compound & symmetry & functional & remark & piezoelectric constant e$_{15}$ [C/m²] & piezoelectric constant e$_{22}$ [C/m²] & piezoelectric constant e$_{31}$ [C/m²] & piezoelectric constant e$_{33}$ [C/m²] \\
\hline
zinc sulfide & P3m1 & r2SCAN & signs depend on the cell's orientation & -0.08 & -0.08 & -0.09 & 0.16 \\